Calculated properties

GGA-PBEsol predicts that BiI₆InRb₂ [R3̄, rhombohedral] (biaxially strained by -1.2% in the (112̄0) plane) has a lowest optical phonon at the zone centre (negative if imaginary) of 20.28 cm⁻¹. TPSS gives BaBr₂HgO₂Pb [Cm, monoclinic] a mean electron mass of 0.75 m_e. r2SCAN meta-GGA predicts that Ni₂Rh₂W [C2/m, monoclinic] has a magnetisation of 0.21 T and a spin polarisation at Fermi level of -45 %. r²SCAN+rVV10 predicts that Ag2AuSnTe4 [I-42m] has an absorption of a small sphere in water (400 to 700 nm) of 12 μm²/μm³ and an absorption of a small sphere in water (700 to 1350 nm) of 11 μm²/μm³. r2SCAN meta-GGA predicts that B₄FeTa [P6/mmm, hexagonal] has an interband ε2 (0.5 eV) of 37, an interband ε2 (0.75 eV) of 43, an interband ε2 (1 eV) of 33, an interband ε2 (1.25 eV) of 33, an interband ε2 (1.5 eV) of 26 and an interband ε2 (2 eV) of 22. r2SCAN meta-GGA gives C₃W₄Y₂Zn₃ [C2/c, monoclinic] a plasma frequency of 2.35 eV, a rms Fermi velocity of 2.59 ×10⁵ m/s, a resistivity times mean free path of 25.2 ×10⁻¹⁶ Ω m², a lowest plasma frequency of 1.89 eV, a highest plasma frequency of 2.61 eV and a resistivity times mean free path along best axis of 20.3 ×10⁻¹⁶ Ω m². r2SCAN meta-GGA gives ordered Fe₃Ge₀.₅Si₀.₅ [P4/mmm, tetragonal] a volume of 12 Å³/atom. r2SCAN meta-GGA predicts that MgMnGa [P21/m] has a log moment slope with log volume of 0.59 and a hydrostatic bulk modulus of 52.3 GPa.